Computed values

NaBiTeO6 in P312
functional: r²SCAN
volume per atom: 14 Å³/atom

Si2I in R-3m
functional: LDA
volume per atom: 26 Å³/atom